Computed values

crystal, space group, method, result
KIO₂F₂, Pca2₁, r2SCAN+rVV10, cell volume (24 atoms) 400.8 Å³; volume per atom 16.70 Å³
K₂CdGeSe₄, I4̄2m, r²SCAN, volume of the conventional unit cell 444.5 Å³; number of formula units Z 2
cubic perovskite CsCdF₃, -, GGA-PBEsol, unit cell volume (Z = 1) 89.40 Å³
Au2Ag6Bi, Immm, HSE, unit-cell volume (Z = 2) 342.8 Å³
BaZnSiO₄, P6₃, r²SCAN, unit-cell volume (14 atoms) 209.4 Å³
Au, Fm-3m, GGA-PBEsol, unit-cell volume 69.03 Å³; number of atoms in the cell 4; volume per atom 17.26 Å³
ordered Sr₀.₅Ca₀.₅PtGa, P3̄m1, r²SCAN, conventional cell volume (6 atoms) 134.6 Å³
CdS, P6₃/mmc, r²SCAN, volume of the unit cell 96.72 Å³; number of formula units Z 2
ordered Hf₀.₅Ti₀.₅O₂, P2/c, r²SCAN, conventional cell volume (12 atoms) 132.8 Å³
Li2TeBr6, R-3, optB88-vdW, cell volume V (hexagonal axes) 746.8 Å³; number of formula units Z 3; volume per atom 27.66 Å³
HfAgGa, P-6m2, r²SCAN, cell volume V (3 atoms) 53.50 Å³
Sr₂CaO₃, P3̄m1, r²SCAN, volume of the unit cell (6 atoms) 96.68 Å³
ZrWO₅, Pm, GGA-PBEsol, unit cell volume 95.88 Å³; number of formula units Z 1; volume per atom 13.70 Å³
ZnAl₂GeO₆, R3, GGA-PBEsol, "unit cell volume (hexagonal axes, 30 atoms) 274.7 Å³; volume per atom 9.158 Å³"
ordered Mo₀.₅W₀.₅Al₅, P312, GGA-PBEsol, conventional cell volume 181.8 Å³; number of atoms in the cell 12; volume per atom 15.15 Å³
La₄Zn₄Al₃In, Pm, HSE, cell volume V 287.8 Å³; number of formula units Z 1
Tl2Cu2HfSe4, C222, r2SCAN+rVV10, unit cell volume (Z = 2) 445.3 Å³
Na₂Zn(PO₄)(OH), P2₁/c, r²SCAN, conventional cell volume 469.2 Å³; number of formula units Z 4
1T-SnSe2, P-3m1, SevenNet-0+D3(BJ) (machine-learned potential), unit-cell volume 74.69 Å³; number of atoms in the cell 3
spinel MnCr₂S₄, -, revPBE, unit-cell volume 1050 Å³; number of atoms in the cell 56
Cu2Au3Sb, Cmmm, HSE12s, cell volume V (12 atoms) 204.4 Å³
CuGa₂Si₂N₅, P1, r²SCAN, volume of the unit cell 413.6 Å³; number of atoms in the cell 40
Nb₃Mo₂In₂B₅, Cmcm, r2SCAN+rVV10, cell volume (48 atoms) 637.4 Å³; volume per atom 13.28 Å³
VW, Cmmm, r²SCAN, unit cell volume 58.36 Å³; number of atoms in the cell 4
RbSc(SeO₃)₂, P6₃mc, vdW-DF3-opt2, volume of the conventional unit cell (20 atoms) 326.0 Å³
SrLa4Ag5, P4/mmm, PET-MAD-S 1.6 (machine-learned potential), unit-cell volume 278.3 Å³; number of atoms in the cell 10; volume per atom 27.83 Å³
NaPtBi, P2₁3, r²SCAN, unit-cell volume 318.8 Å³; number of formula units Z 4
ordered InP₀.₂₅As₀.₅Sb₀.₂₅, Pmm2, MACE-MPA-0 (machine-learned potential), unit cell volume 243.3 Å³; number of atoms in the cell 8
RhPt₆Sn, P4/mmm, r²SCAN, volume of the conventional unit cell 125.4 Å³; number of formula units Z 1
Ag2AsS3, Imm2, optB88-vdW, unit cell volume 274.4 Å³; number of formula units Z 2
RuGe, Pm3̄m, GGA-PBE, unit-cell volume 27.99 Å³; number of atoms in the cell 2; volume per atom 14.00 Å³
Na₂CaMg₃Al₂S₈, P1, r²SCAN, unit cell volume 379.2 Å³; number of atoms in the cell 16